Computed values

| Compound | Symmetry | Method | Result |
|---|---|---|---|
| rhombohedral AuThN | R-3m | r2SCAN+D4 | unit cell volume (hexagonal axes, 18 atoms) 371.0 Å³ |
| rhombohedral ordered Sn0.5Ge0.25Si0.25 | R3m | PET-OMAD-S (machine-learned potential) | unit cell volume (hexagonal axes) 331.2 Å³; number of atoms in the cell 12 |